Calculations on Li4Sc3USe8 (lithium scandium uranium selenide) (R-3m) with DFT (r2SCAN) yield an electronic density of states N(E$_F$) with SO coupling of 0.10 per eV per atom. Calculations on Ta$_3$V$_8$Al (P3m1) with DFT (r2SCAN) yield an electronic density of states N(E$_F$) with SO coupling of 1.06 per eV per atom and an atomisation energy per atom including spin-orbit effects of 5.34 eV/atom. With DFT (r2SCAN), we obtain for Am$_2$ON (R$\bar{3}$m) an electronic density of states N(E$_F$) with SO coupling of 1.12 per eV per atom.